DFT results

Within r2SCAN meta-GGA, tetragonal Ag1 Cu4 Ge3 Sr2 (space group P-4m2) is found to have an average Sr Bader charge of 1.39 e, an average Cu Bader charge of -0.21 e, an average Ag Bader charge of -0.30 e and an average Ge Bader charge of -0.54 e.
rhombohedral Cr2 Hf1 Mg1 S6 (space group R3) was studied in r2SCAN meta-GGA, where its average Mg Bader charge equals 1.70 e, its average Cr Bader charge equals 1.43 e, its average Hf Bader charge equals 2.28 e and its average S Bader charge equals -1.14 e.
Within r2SCAN meta-GGA, monoclinic C1 Co2 Si2 Y2 (space group C2/m) is found to have an average Y Bader charge of 1.70 e, an average Co Bader charge of -0.36 e, an average Si Bader charge of -0.66 e and an average C Bader charge of -1.37 e.
rhombohedral I6 K1 Na1 Sn2 (space group R3) was studied in r²SCAN+rVV10, where its average K Bader charge equals 0.83 e, its average Na Bader charge equals 0.87 e, its average Sn Bader charge equals 0.99 e and its average I Bader charge equals -0.61 e.
tetragonal Cu1 Y5 Zn4 (space group P4/mmm) was studied in r2SCAN meta-GGA, where its average Y Bader charge equals 1.49 e, its average Cu Bader charge equals -1.59 e and its average Zn Bader charge equals -1.47 e.
Within r²SCAN+rVV10, monoclinic Cs1 Nb1 S3 (space group P21/m) is found to have an average Cs Bader charge of 0.83 e, an average Nb Bader charge of 1.98 e and an average S Bader charge of -0.94 e.
monoclinic Bi3 Se6 Te1 (space group P21/m) was studied in r²SCAN+rVV10, where its average Bi Bader charge equals 1.12 e, its average Te Bader charge equals 0.64 e and its average Se Bader charge equals -0.67 e.
Within r2SCAN meta-GGA, Ce6Mg23C (space group Fm-3m) is found to have an average Ce Bader charge of 1.09 e, an average Mg Bader charge of -0.17 e and an average C Bader charge of -2.05 e.
Within r2SCAN meta-GGA, rhombohedral Ru4 Ta1 Zr3 (space group R-3m) is found to have an average Zr Bader charge of 1.56 e, an average Ta Bader charge of 1.10 e and an average Ru Bader charge of -1.44 e.
Within r2SCAN meta-GGA, tetragonal Pt4 Sc3 Zn1 (space group P4/mmm) is found to have an average Sc Bader charge of 1.68 e, an average Pt Bader charge of -1.38 e and an average Zn Bader charge of 0.49 e.
Within r2SCAN meta-GGA, orthorhombic C1 Co2 Mn8 (space group Pmmm) is found to have an average Mn Bader charge of 0.32 e, an average Co Bader charge of -0.54 e and an average C Bader charge of -1.51 e.
Within r²SCAN+rVV10, CdTe (space group Pbca) is found to have an average Cd Bader charge of 0.62 e and an average Te Bader charge of -0.62 e.
Within r2SCAN meta-GGA, monoclinic Ag1 Ca2 Ge2 (space group C2/m) is found to have an average Ca Bader charge of 1.38 e, an average Ag Bader charge of -0.59 e and an average Ge Bader charge of -1.08 e.
Within r2SCAN meta-GGA, MoNi6Cu (space group P4/mmm) is found to have an average Mo Bader charge of 0.81 e, an average Ni Bader charge of -0.14 e and an average Cu Bader charge of 0.02 e.
rhombohedral Ag4 Pt1 (space group R-3m) was studied in r2SCAN meta-GGA, where its average Pt Bader charge equals -0.25 e and its average Ag Bader charge equals 0.06 e.
orthorhombic Be1 K1 Mn1 Se3 (space group Cmcm) was studied in r2SCAN meta-GGA, where its average K Bader charge equals 0.83 e, its average Be Bader charge equals 1.64 e, its average Mn Bader charge equals 1.22 e and its average Se Bader charge equals -1.23 e.
YCd2NpO6 (space group R3) was studied in r²SCAN+U, where its average Y Bader charge equals 2.26 e, its average Cd Bader charge equals 1.29 e, its average Np Bader charge equals 2.71 e and its average O Bader charge equals -1.26 e.
monoclinic C4H12AlLi (space group P21/c) was studied in r²SCAN+rVV10, where its average Li Bader charge equals 0.90 e, its average Al Bader charge equals 2.38 e, its average C Bader charge equals -0.76 e and its average H Bader charge equals -0.02 e.
orthorhombic Au1 Pd2 Ta1 (space group Pmmm) was studied in r2SCAN meta-GGA, where its average Ta Bader charge equals 1.35 e, its average Pd Bader charge equals -0.46 e and its average Au Bader charge equals -0.43 e.
Within r²SCAN+rVV10, tetragonal Br1 Cl1 In1 K1 (space group P4mm) is found to have an average K Bader charge of 0.86 e, an average In Bader charge of 0.70 e, an average Br Bader charge of -0.74 e and an average Cl Bader charge of -0.82 e.
Within r2SCAN meta-GGA, rhombohedral Ba2 Bi1 La1 O6 (space group R-3) is found to have an average Ba Bader charge of 1.59 e, an average La Bader charge of 2.11 e, an average Bi Bader charge of 2.57 e and an average O Bader charge of -1.31 e.
monoclinic Ba1 Br6 Mn1 Tl2 (space group P21/c) was studied in r²SCAN+U+rVV10, where its average Tl Bader charge equals 0.69 e, its average Ba Bader charge equals 1.56 e, its average Mn Bader charge equals 1.38 e and its average Br Bader charge equals -0.72 e.
tetragonal Ag1 Au1 Sc2 (space group P4/mmm) was studied in r2SCAN meta-GGA, where its average Sc Bader charge equals 1.61 e, its average Ag Bader charge equals -1.44 e and its average Au Bader charge equals -1.78 e.
Within r2SCAN meta-GGA, orthorhombic Fe2 Ga1 Pt5 (space group Pbam) is found to have an average Fe Bader charge of 0.97 e, an average Pt Bader charge of -0.56 e and an average Ga Bader charge of 0.86 e.